DFT results

According to PBEsol, HfCuIn (F-43m) has a cell volume (Z = 4) of 229.2 Å³.
At the LDA level, AuC2N3 (Cmcm) shows a cell volume (Z = 4) of 298.3 Å³.
According to MS0, palladium tin fluoride (PdSnF6) (R-3m) has a cell volume (hexagonal axes) of 314.3 Å³, a number of formula units Z of 3 and a volume per atom of 13.10 Å³.
At the r2SCAN level, Fe3Ge (Pm-3m) shows a cell volume of 49.15 Å³ and a number of formula units Z of 1.
At the HSE06+D3 level, HgCdPo2 (Pnma) shows a cell volume of 545.9 Å³ and a number of formula units Z of 4.
At the EAM (force field) level, the Fe-Pt-Ni compound FePt2Ni9 (P4/mmm) shows a cell volume of 135.3 Å³ and a number of formula units Z of 1.
According to r2SCAN+rVV10, thallium lanthanum sulfide (TlLaS2) (R-3m) has a cell volume (hexagonal axes) of 346.1 Å³ and a number of formula units Z of 3.
At the r2SCAN level, ClEuF (P4/nmm) shows a cell volume (6 atoms) of 115.7 Å³.